Computed values

With PET-MAD-S 1.6 (machine-learned potential), we obtain for Mg₂Zn₂S₃Se (Pm, monoclinic) a unit cell volume of 175.6 Å³ and a number of formula units Z of 1.
Calculations on WRu₅Al₄ (P4/mmm, tetragonal) with PET-OMat-S (machine-learned potential) yield a volume of the unit cell (10 atoms) of 138.8 Å³ and a volume per atom of 13.88 Å³.